DFT results

IrCd2 (Fm-3m) (on the lattice of IrIn2) was studied in DFT (LDA), where its lowest optical-branch frequency at the BZ center (negative for an imaginary mode) equals 136.3 1/cm. ordered Cd₀.₇₅Zn₀.₂₅S (No. 166) (pressure: 4 GPa) was studied in DFT-PBEsol, where its strong-absorption edge at α = 10 × 10⁴ cm⁻¹ equals 2.656 eV, its R(589 nm) equals 31.92 %, its refractive index at 589 nm equals 3.596, its imaginary refractive index (589 nm) equals 0.078, its refractive index at 193 nm equals 1.480 and its imaginary refractive index (193 nm) equals 2.163. Mg₂Si₂AsP₃ (No. 5) was studied in DFT-r2SCAN (remark: signs depend on the cell's orientation), where its piezoelectric matrix element e14 (stress-charge form) equals -0.18 C m⁻², its piezoelectric matrix element e16 (stress-charge form) equals 0.20 C m⁻², its piezoelectric matrix element e21 (stress-charge form) equals 0.11 C m⁻², its piezoelectric matrix element e22 (stress-charge form) equals 0.01 C m⁻², its piezoelectric matrix element e23 (stress-charge form) equals -0.12 C m⁻² and its piezoelectric matrix element e25 (stress-charge form) equals -0.06 C m⁻². Within r2SCAN+rVV10, GdCsSiS₄ (No. 19) is found to have a one-dimensional r.m.s. amplitude of vibration of cesium atoms at 0 K of 0.051 Å, a one-dimensional r.m.s. amplitude of vibration of gadolinium atoms at 0 K of 0.037 Å, a one-dimensional r.m.s. amplitude of vibration of silicon atoms at 0 K of 0.049 Å and a one-dimensional r.m.s. amplitude of vibration of sulfur atoms at 0 K of 0.055 Å. Within DFT-PBEsol, GaRb₃P₂O₈ (No. 12) is found to have a K_0 of 71 GPa. Within DFT-HSE06, Ni on the Rh site in RhTe₆I₃ (No. 167) (substitution level 1/4) is found to have a theoretical HOMO-LUMO gap of 0.301 eV, a net spin magnetic moment per cell of 1 Bohr magnetons and a largest local spin magnetic moment μ_spin of 1.066 Bohr magnetons. FeAsTe (P21/c) (-2% uniaxial strain along [010]) was studied in HISS, where its theoretical lowest direct band-gap energy E_dir equals 1.807 eV, its elastic strain energy equals 5.742 meV atom⁻¹ and its uniaxial stress σ (positive in tension) equals -5.333 GPa. Within DFT-HSE06, Sc₂CsRbS₄ (No. 187) is found to have a theoretical E_gap of 2.76 eV.